Simulation summary

[r2SCAN] orthorhombic Ti3SnC (Cmcm): mean ε2 over 800–2500 nm (interband only, no Drude term) = 27
[r2SCAN] tetragonal PdPt9Cu2 (P4/mmm): mean ε2 over 800–2500 nm (interband only, no Drude term) = 70
[r2SCAN] rhombohedral Sc4Ag3Ga (R-3m): mean ε2 over 800–2500 nm (interband only, no Drude term) = 12
[r2SCAN] tetragonal Hf2Rh2Sn (P4/mbm): mean ε2 over 800–2500 nm (interband only, no Drude term) = 45
[r2SCAN] tetragonal ZrPt5Al (P4/mmm): mean ε2 over 800–2500 nm (interband only, no Drude term) = 12
[r2SCAN] LaB2C (R-3m): mean ε2 over 800–2500 nm (interband only, no Drude term) = 13
[r2SCAN] La3InGe2 (Immm): mean ε2 over 800–2500 nm (interband only, no Drude term) = 29
[r2SCAN] trigonal Ba2Ag6In (P-3m1): mean ε2 over 800–2500 nm (interband only, no Drude term) = 34
[r2SCAN] orthorhombic YIrSi2 (Immm): mean ε2 over 800–2500 nm (interband only, no Drude term) = 23
[r2SCAN] tetragonal HfTi4Ru5 (P4/mmm): mean ε2 over 800–2500 nm (interband only, no Drude term) = 18
[r2SCAN] orthorhombic RuAu5Zn6 (Cmmm): mean ε2 over 800–2500 nm (interband only, no Drude term) = 52
[r2SCAN] Fe3Al (I4/mmm): mean ε2 over 800–2500 nm (interband only, no Drude term) = 24
[r²SCAN+rVV10] Y4CuTe3 (Cmmm): mean ε2 over 800–2500 nm (interband only, no Drude term) = 20
[r2SCAN] hexagonal Zr6AgBi2 (P-62m): mean ε2 over 800–2500 nm (interband only, no Drude term) = 31
[r2SCAN] tetragonal Nb2CuIn (P4/mmm): mean ε2 over 800–2500 nm (interband only, no Drude term) = 26
[r2SCAN] orthorhombic Sr2CaSn5 (Cmcm): mean ε2 over 800–2500 nm (interband only, no Drude term) = 27